{"compound": "CsPrCdSe₃", "space_group": "Cmcm", "method": "r2SCAN+rVV10", "C11 [GPa]": 60.3, "C12 [GPa]": 15.1, "C13 [GPa]": 12.5, "C22 [GPa]": 30.6, "C23 [GPa]": 9.8, "C33 [GPa]": 73.6}
{"compound": "CuMn₂O₄", "space_group": "Imma", "method": "HSE06", "theoretical lowest direct bandgap [eV]": 1.97}
{"compound": "RbK₂ZnH₅", "space_group": "I4/mcm", "method": "r2SCAN shifted to the HSE06 gap", "refractive index perpendicular to the c axis at 589 nm": 1.71, "c-axis refractive index at 589 nm": 1.73}
{"compound": "wurtzite ZnS", "space_group": "P63mc", "system": "S 2p3/2 core level", "method": "HSE06", "binding energy relative to the valence band maximum [eV]": 160.32}
{"compound": "(Zr₀.₈₇Ti₀.₁₃)O₂ glass", "method": "r2SCAN+rVV10", "remark": "a learned potential made the glass", "glass-limit thermal conductivity at room temperature from Cahill's formula [W m⁻¹ K⁻¹]": 1.1, "Cahill minimum lattice thermal conductivity κ_min at high temperature [W m⁻¹ K⁻¹]": 1.3, "longitudinal sound velocity vl [km/s]": 6.20, "shear-wave velocity VS [km/s]": 3.17}
{"compound": "PbHgMnO₄", "space_group": "Imma", "method": "r2SCAN+U", "electronic density of states N(EF) with SO coupling [per eV per atom]": 0.10}
{"compound": "Nb₄LiAlC₂", "space_group": "P6̄m2", "method": "PBEsol", "mean atomic volume [Å3/atom]": 15.0}
{"compound": "zinc-blende BeO", "system": "temperature: 300, grain: 2", "method": "r2SCAN", "κL along the highest-κ direction at room temperature (r2SCAN, BTE) [W m⁻¹ K⁻¹]": 459.05, "isotopically pure average lattice thermal conductivity at room temperature (r2SCAN, BTE) [W m⁻¹ K⁻¹]": 469.03, "four-phonon contribution to the total scattering rate of heat-carrying phonons at room temperature (BTE, r2SCAN) [%]": 5.1, "phonon MFP at 50% of cumulative κL at room temperature from the Boltzmann transport equation with r2SCAN [nm]": 113.5, "lattice contribution to the thermal conductivity along a at room temperature (Boltzmann transport, r2SCAN functional) [W m⁻¹ K⁻¹]": 459.05, "lattice thermal conductivity along the b axis at room temperature (BTE, r2SCAN) [W m⁻¹ K⁻¹]": 459.05, "experimental value": "BeO (bromellite, P63mc): thermal conductivity = 370 W/(m K) (in the basal plane)"}
{"compound": "Rb₄PbU₃O₁₂", "space_group": "Im3̄m", "method": "r2SCAN shifted to the HSE06 gap + spin-orbit coupling", "n∞": 2.06, "ε∞": 4.23, "n(589 nm)": 2.13, "Abbe value": 20, "direct absorption onset at α = 1 μm⁻¹ [eV]": 3.55, "theoretical optical absorption onset relative to Eg [eV]": 0.33}
{"compound": "FeBeSi", "space_group": "I4mm", "method": "r2SCAN", "dNN(Fe–Be) [Å]": 2.28, "dNN(Fe–Si) [Å]": 2.33}
{"compound": "KHoW2O8", "space_group": "C2/c", "system": "at 300 K", "method": "r2SCAN", "median mean free path of heat-carrying phonons [nm]": 14, "thermal-conductivity-weighted median phonon group velocity [km/s]": 2.3, "τ_median of heat-conducting phonons [ps]": 6.1}
{"compound": "Sr₂RhInN", "space_group": "P4/mmm", "method": "r2SCAN", "absorption cross section per unit volume of a small sphere in water from 400 to 700 nm [μm²/μm³]": 33, "absorption cross section per unit volume of a small sphere in water from 700 to 1350 nm [μm²/μm³]": 7.3}